{"compound": "PtSi", "space_group": "R-3m", "method": "r2SCAN", "elastic modulus c11 [GPa]": 222, "elastic modulus c12 [GPa]": 172, "elastic modulus c13 [GPa]": 130, "elastic modulus c33 [GPa]": 243, "elastic modulus c44 [GPa]": 69.2, "elastic modulus c14 [GPa]": -32.8}
{"compound": "Ba2GaAsTe5", "space_group": "Pnma", "method": "r2SCAN+rVV10", "elastic modulus c11 [GPa]": 52.5, "elastic modulus c12 [GPa]": 11.0, "elastic modulus c13 [GPa]": 12.6, "elastic modulus c22 [GPa]": 45.5, "elastic modulus c23 [GPa]": 23.9, "elastic modulus c33 [GPa]": 40.5}
{"compound": "ZrCu2TeS2", "space_group": "C2/m, #12", "method": "r2SCAN", "elastic modulus c46 [GPa]": -1.2}
{"compound": "GaInRh", "space_group": "Pnma, #62", "method": "r2SCAN", "elastic modulus c44 [GPa]": 79.7, "elastic modulus c55 [GPa]": 52.0, "elastic modulus c66 [GPa]": 87.8}